Simulation summary

When YPdIn3 (Pnma, no. 62) is calculated with r2SCAN, the plasma energy ħω_p is 3.65 eV, the root-mean-square Fermi velocity is 5.41 ×10⁵ m/s, the interconnect figure of merit ρλ is 20.8 ×10⁻¹⁶ Ω m², the lowest free-carrier plasma energy is 2.34 eV, the maximum plasma frequency is 4.98 eV and the ρλ product along the best axis is 11.6 ×10⁻¹⁶ Ω m².
We ran r2SCAN on TlSbF4 (P2_1/c, no. 14) and found that its splitting of the top two valence bands is 0.14 eV.